Computed values

crystal & symmetry & theory & remark & result \\
\hline
amorphous SiO2/largely crystalline HfO2 with an oxide layer of 75% Sn and 25% Ce & - & r²SCAN & a learned potential made the glass & threshold shift -0.170 V; added thickness 2.841 Å; energy per cation from its crystalline oxide 0.749 eV \\
rhombohedral La$_2$Rh$_3$Zn & R$\bar{3}$m & PET-MAD-S 1.6 (machine-learned potential) & - & bulk modulus 109 GPa \\
rhombohedral In$_4$NAs$_2$Sb & R3m & PBEsol & - & formation energy 0.1 eV per atom \\
monoclinic Ca$_2$Pt$_3$O$_8$ & C2/m & r²SCAN & - & nearest neighbours (Pt–O) 1.99 Å; nearest neighbours (Ca–O) 2.28 Å \\